formula & space group & case & method & band gap of the bands used, in HSE06 with spin-orbit coupling, negative for an overlap [eV] \\
\hline
cesium silver chloride (Cs4AgCl3) & Pm-3m, #221 & temperature: 600, bands: hse06, doping: 21 & r2SCAN's bands fitted to HSE06's (with spin-orbit coupling) & 2.17 \\